* Si0.875Ge0.125/Si0.71875Ge0.28125 interface (substrate: Si(001)): HSE06 + SOC conduction-band offset (second layer minus the first layer) 0.0564 eV, valence-band offset (first layer minus the second layer) -0.163 eV, theoretical band gap of the first layer 1.02 eV, theoretical band gap of the second layer 0.915 eV
* GaAs/In0.3125Al0.25Ga0.4375P on In0.3125Al0.25Ga0.4375P(001): HSE06 + SOC conduction-band offset (second layer minus the first layer) 0.147 eV, valence-band offset (first layer minus the second layer) 0.661 eV, theoretical band gap of the first layer 1.37 eV, theoretical band gap of the second layer 2.18 eV
* Al0.8125Ga0.1875N/Al0.5625Ga0.4375N interface (substrate: AlN(0001)): HSE06 + SOC conduction-band offset (second layer minus the first layer) -0.370 eV, theoretical band gap of the first layer 5.180 eV, theoretical band gap of the second layer 4.539 eV
* GaN/Al0.4375Ga0.5625N interface (substrate: AlN(0001)): HSE06 + SOC conduction-band offset (second layer minus the first layer) 0.524 eV, theoretical band gap of the first layer 3.325 eV, theoretical band gap of the second layer 4.265 eV
* GaAs0.5Sb0.5/GaAs0.3125Sb0.6875 interface (substrate: InP(001)): HSE06 + SOC conduction-band offset (second layer minus the first layer) 0.112 eV, valence-band offset (first layer minus the second layer) -0.202 eV, theoretical band gap of the first layer 0.741 eV, theoretical band gap of the second layer 0.652 eV
* Al0.3125Ga0.6875As0.75P0.25/In0.25Al0.75P interface (substrate: AlAs0.4375P0.5625(110)): HSE06 + SOC conduction-band offset (second layer minus the first layer) -0.344 eV, valence-band offset (first layer minus the second layer) 0.673 eV, theoretical band gap of the first layer 1.846 eV, theoretical band gap of the second layer 2.175 eV
* InAs0.5Sb0.5/Al0.0625Ga0.9375Sb interface (substrate: GaSb(001)): HSE06 + SOC conduction-band offset (second layer minus the first layer) 0.628 eV, valence-band offset (first layer minus the second layer) -0.063 eV, theoretical band gap of the first layer 0.074 eV, theoretical band gap of the second layer 0.640 eV
* Zn0.5625Cd0.4375S0.4375Se0.5625/ZnS0.25Se0.4375Te0.3125 interface (substrate: GaAs(001)): HSE06 + SOC conduction-band offset (second layer minus the first layer) 0.455 eV, valence-band offset (first layer minus the second layer) -0.666 eV, theoretical band gap of the first layer 2.084 eV, theoretical band gap of the second layer 1.873 eV